KFeCl4 (Pnna) by r2SCAN+U+rVV10 -> calculated band gap E_g 2.87 eV
Sc-Pb compound ScPb (Pnma) by DFT-PBEsol -> calculated band gap E_g 0.00 eV
ZrI2 (R-3m) by r2SCAN+rVV10 -> calculated band gap E_g 0.62 eV; vs experimental value: ZrI2 (α (β-MoTe2 type), P21/m): band gap 0.1 eV (approximate, electrical)
barium yttrium iridium oxide (Ba3YIr2O9) (P6_3/mmc) by DFT-HSE06 -> calculated band gap E_g 0.00 eV
thallium bismuth gold chloride (Tl2BiAuCl6) (P1) by r2SCAN+rVV10 -> calculated band gap E_g 2.53 eV
Hf-Fe compound HfFe5 (F-43m), -2% biaxial strain parallel to (001) by PBEsol+DMFT -> calculated band gap E_g 0.00 eV
magnesium telluride (R3m), -0.5% biaxial strain parallel to (0001) by DFT-r2SCAN -> calculated band gap E_g 3.15 eV; vs experimental value: unstrained MgTe (phase not stated): band gap 3.49 eV
Pb4Ge7C5 (Pm), at p = 10 GPa by DFT-HSE06 -> calculated band gap E_g 0.00 eV
Ru-In-Sn compound RuInSn (P4/nbm), 2/2 superlattice by DFT-r2SCAN -> calculated band gap E_g 0.00 eV
Hf-Pd-Ni-Cu compound HfPdNiCu (Pmmm) by r2SCAN+rVV10 -> calculated band gap E_g 0.00 eV
ScLa2SbO7 (Imma) by DFT-HSE06 -> calculated band gap E_g 4.50 eV
Pd7GaGe2 (I4/mmm) by DFT-r2SCAN -> calculated band gap E_g 0.00 eV